PET-OMat-S (machine-learned potential) predicts that MnPt7 in I4/mmm has a unit cell volume of 247.1 Å³ and a number of atoms in the cell of 16.